First-principles data

When GaSc2N3 (space group Cmcm, no. 63) (+3% (100) biaxial strain) is calculated with HSE06 hybrid DFT, the calculated lowest direct band-gap energy E_dir is 2.592 eV. We ran r²SCAN+rVV10 on Ba4BiS2 (space group Cmcm, no. 63) and found that its N(EF) is 0.087 per eV per atom.